{"compound": "Ca4ZnGa3(001) surface", "space_group": "Pmm2", "system": "outermost layer Ca, subsurface Ga, Ga, Ca, Ca and Ga and, on the other side, outermost layer Ca, subsurface Zn", "method": "DFT-r2SCAN", "average surface formation energy [J/m²]": 0.53, "mean direction-averaged surface stress (tensile positive) [N/m]": 0.9}
{"compound": "LaRhC2(112) surface", "space_group": "P4_1", "system": "outermost layer C, subsurface C and LaC2 and, on the other side, outermost layer Rh, subsurface LaRh2", "method": "DFT-r2SCAN", "average surface formation energy [J/m²]": 1.19, "mean direction-averaged surface stress (tensile positive) [N/m]": 0.3}
{"compound": "SrPd2Si2(001) surface", "space_group": "I4/mmm", "system": "outermost layer Sr, subsurface Si and, on the other side, outermost layer Si, subsurface 2 Pd", "method": "DFT-r2SCAN", "average surface formation energy [J/m²]": 1.15, "mean direction-averaged surface stress (tensile positive) [N/m]": 0.4}
{"compound": "ZnInAsTe(01-18) surface", "space_group": "R3m", "system": "outermost layer InAs, subsurface ZnTe and, on the other side, outermost layer ZnTe, subsurface InAs", "method": "r²SCAN+rVV10", "average surface formation energy [J/m²]": 0.57, "mean direction-averaged surface stress (tensile positive) [N/m]": 0.4}
{"compound": "Rb3Ti2Cl9(021) surface", "space_group": "Cmc2_1", "system": "outermost layer Rb2Cl6, subsurface Ti and, on the other side, outermost layer Rb, subsurface Cl", "method": "r²SCAN+U+rVV10", "average surface formation energy [J/m²]": 0.25, "lowest empty surface level below the bottom of the conduction band [eV]": 0.14, "mean direction-averaged surface stress (tensile positive) [N/m]": 0.1}
{"compound": "Ti2Pt2AlSb(101) surface", "space_group": "I-42d", "system": "outermost layer Pt, subsurface TiSb and, on the other side, outermost layer TiSb, subsurface Pt", "method": "DFT-r2SCAN", "average surface formation energy [J/m²]": 1.86, "offset of occupied surface levels above the VB edge [eV]": 0.33, "lowest empty surface level below the bottom of the conduction band [eV]": 0.47, "mean direction-averaged surface stress (tensile positive) [N/m]": 1.9}
{"compound": "Nb3VSn2C2", "space_group": "P3m1", "system": "(10-10) surface, ending in Sn (out of Nb2Sn) over NbV (out of NbVSn) and 2 C and, on the other side, ending in Sn (out of NbVSn) over 2 Nb (out of Nb2Sn) and 2 C", "method": "DFT-r2SCAN", "average surface formation energy [J/m²]": 1.72, "mean direction-averaged surface stress (tensile positive) [N/m]": 2.4}
{"compound": "Ca2CrHfO6(001) surface", "space_group": "P2_1/c", "system": "outermost layer 2 O, subsurface CrHf and, on the other side, outermost layer O, subsurface 2 Ca", "method": "r²SCAN+U", "average surface formation energy [J/m²]": 1.30, "offset of occupied surface levels above the VB edge [eV]": 0.31, "mean direction-averaged surface stress (tensile positive) [N/m]": 1.2}
{"compound": "LaZn2AlGe(001) surface", "space_group": "P4/nmm", "system": "outermost layer Zn, subsurface 2 Al and, on the other side, outermost layer La, subsurface Ge", "method": "DFT-r2SCAN", "average surface formation energy [J/m²]": 1.36, "mean direction-averaged surface stress (tensile positive) [N/m]": 0.8}
{"compound": "Ni2TiAl(111) surface", "space_group": "Fm-3m", "system": "outermost layer half a layer of Ni, subsurface Al and, on the other side, outermost layer half a layer of Ni, subsurface Ti", "method": "DFT-r2SCAN", "average surface formation energy [J/m²]": 2.37, "mean direction-averaged surface stress (tensile positive) [N/m]": 2.0}
{"compound": "Ti6Ir7Al16(100) surface", "space_group": "Fm-3m", "system": "outermost layer half a layer of Al, subsurface 4 Al and Ti and, on the other side, outermost layer half a layer of Al, subsurface Ti4Ir3", "method": "DFT-r2SCAN", "average surface formation energy [J/m²]": 2.17, "mean direction-averaged surface stress (tensile positive) [N/m]": 2.0}
{"compound": "Cd2SnGeP4(101) surface", "space_group": "I-4", "system": "outermost layer half a layer of Cd, subsurface P and, on the other side, outermost layer half a layer of Cd, subsurface P and Ge", "method": "DFT-r2SCAN", "average surface formation energy [J/m²]": 0.92, "mean direction-averaged surface stress (tensile positive) [N/m]": 0.4}